DFT results

We ran r²SCAN+rVV10 on monoclinic GaHg₃Br (space group C2) and found that its average atomic basin volume of mercury from Bader analysis is 28.2 Å^3, its average atomic basin volume of gallium from Bader analysis is 16.7 Å^3 and its average atomic basin volume of bromine from Bader analysis is 31.9 Å^3.

When non-crystalline La-Al-O-N (cation ratio La:Al = 82:18, N/(N+O) = 0.22) is calculated with r²SCAN+rVV10 (remark: a learned potential made the glass), the density (d) is 5.843 g/cm3, the E is 79.159 GPa, the mean coordination of the cations is 5.676, the average bond distance is 2.386 angstrom and the formation energy per atom is -3.067 eV atom⁻¹.

We ran r²SCAN on Cu2ZnSbS4 (space group I-42m) and found that its ρλ along the worst axis is 69.7 ×10⁻¹⁶ Ω m².

When Pb on CdSe(0001) is calculated with r²SCAN, the interfacial energy σ is 0.121 J/m2.